Computed values

PBE+U predicts that tetragonal chromium tantalate (I4$_1$md, no. 109) has a density of 7.34 g/cm³.